{"formula": "Ti3O5", "sg": "P2/c", "xc": "r2SCAN+U", "elastic stiffness constant C44 [GPa]": 85.0, "elastic stiffness constant C55 [GPa]": 62.9, "elastic stiffness constant C66 [GPa]": 73.5, "elastic stiffness constant C15 [GPa]": -5.0, "elastic stiffness constant C25 [GPa]": 2.8, "elastic stiffness constant C35 [GPa]": -10.0}
{"formula": "rhombohedral Cu4InP10", "sg": "R3m, no. 160", "xc": "r2SCAN meta-GGA", "elastic stiffness constant C11 [GPa]": 122, "elastic stiffness constant C12 [GPa]": 34.7, "elastic stiffness constant C13 [GPa]": 31.9, "elastic stiffness constant C33 [GPa]": 177, "elastic stiffness constant C44 [GPa]": 36.1, "elastic stiffness constant C14 [GPa]": 13.1}
{"formula": "orthorhombic AgAu4In", "sg": "Cmmm, no. 65", "xc": "r2SCAN meta-GGA", "remark": "elastically unstable", "elastic stiffness constant C44 [GPa]": 31.2, "elastic stiffness constant C55 [GPa]": -3.2, "elastic stiffness constant C66 [GPa]": 27.2}
{"formula": "ScGa2AlO6", "sg": "C2/c", "xc": "r2SCAN meta-GGA", "elastic stiffness constant C46 [GPa]": 17.8}